Computed values

We ran r2SCANh on ZnSc2O4 (space group C2/m) and found that its ε(0) is 15.5.

We ran r²SCAN on Y8NiIn3 (space group P63mc) and found that its net magnetic moment μ is 0.00 μ_B/atom.

We ran r2SCAN+U+rVV10 on ordered VI0.5Br2.5 (space group P1) and found that its effective mass of electrons is 44.00 mₑ.

When Au3InSn (space group Pmmn) is calculated with HSE, the computed band gap Eg is 0.00 eV.

We ran HSE06 with spin–orbit coupling on electrons in CdCON2H4Cl2 (space group P-1) and found that its (S²σ/τ)_max at room temperature is 3.2 ×10¹⁰ W/(m K² s), its (S²σ/τ)_max at T = 600 K is 8.4 ×10¹⁰ W/(m K² s) and its (S²σ/τ)_max at T = 900 K is 14 ×10¹⁰ W/(m K² s).

When EuGdH4 (space group P4/mmm) is calculated with r²SCAN, the ρ × λ (worst axis) is 20.9 ×10⁻¹⁶ Ω m² and the spin polarization P of the electric current is 10 %.

When Fm-3m NaF(100) on Fm-3m CaTe(100) is calculated with r2SCAN+rVV10 with HSE06 band edges, the band offset VBM(NaF) − VBM(CaTe) is -5.63 eV and the band offset CBM(NaF) − CBM(CaTe) is 1.18 eV.

When BaIr(11-20) (space group P6_3/mmc) (7.9 Å thin film) is calculated with BEEF-vdW (remark: doubtful), the N(E) within ~0.2 eV of EF is 0.669 states/eV per atom.

When ThTl3 (space group Pm-3m) is calculated with r²SCAN, the net magnetic moment μ is 0.00 μ_B/atom.

We ran r²SCAN on AgGeSiP3(11-1) (space group Cm) and found that its surface formation energy is 0.53 J/m².

We ran r²SCAN on the (0001) surface of Mn2Ru6N (space group P-3m1) and found that its workfunction is 5.72 eV.

We ran r2SCAN+rVV10 on NaGeNbO5 (space group P21/c) and found that its mass per unit volume is 4.40 g/cm³, its decomposition energy (negative if stable) is 11 meV atom⁻¹ and its cohesive energy (E_coh) is 5.72 eV per atom.

When CsLuZnS3 (space group Cmcm) is calculated with r2SCAN+rVV10, the energy above the convex hull is 0.0 meV atom⁻¹, the cohesive energy (E_coh) is 4.48 eV per atom and the mass per unit volume is 5.04 g/cm³.

We ran r²SCAN on ZrRhGa (space group P-62m) and found that its L* is 78, its a* (CIELAB colour) is -4, its b* is 0.00 and its chroma C* is 4.

We ran r2SCAN+rVV10 on La6Bi3TeSe2 (space group C2/m) and found that its computed band gap Eg is 0.00 eV.

When C13H11NO (space group P-1) is calculated with r2SCAN+rVV10, the volume is 8.8 Å^3/atom.

When TlCuO (space group P2_1/c) is calculated with r2SCAN+U, the shear modulus μ is 7 GPa and the tensile modulus is 20 GPa.

We ran r²SCAN on CaCu4Sb2 (space group R-3m) and found that its DOS(EF) (with SOC) is 0.25 per eV per atom.

We ran r²SCAN on rock-salt HfN (space group Fm-3m) and found that its N(E) within ~0.4 eV of EF is 0.290 states/eV per atom and its highest zone-center phonon frequency of the computed cell is 500.9 cm^-1.

We ran HSE on La3Y3Pd8 (space group R3) and found that its computed band gap Eg is 0.00 eV.

When AlCr2VS6 (space group R3) is calculated with r²SCAN, the basal-plane hole effective mass is 2.5 mₑ and the c-axis hole effective mass is 2.5 mₑ.

When LiHCO3 (space group P-1) is calculated with r2SCAN+rVV10 shifted to the HSE06 gap, the refractive index in the long-wavelength limit is 1.52, the ε_inf is 2.33, the refractive index at a wavelength of 589 nm is 1.54, the Δn (long-wavelength limit) is 0.240, the optical anisotropy Δn (589 nm) is 0.249 and the Abbe number is 74.

We ran r2SCAN with spin–orbit coupling on Ba3(BO3)P (space group P6_3/mmc) and found that its Seebeck coefficient at zero doping and T = 900 K is 256 uV/K.

When Si at an interstitial site (Si_{i}) in Ga2MoO6 (space group P4_2/mnm) is calculated with r²SCAN, the Eb of one added Si atom is 4.72 eV, the effective volume of one added silicon atom is 19.1 Å^3 and the Δμ_tot of the cell upon incorporation of a single Si atom is 4 Bohr magnetons.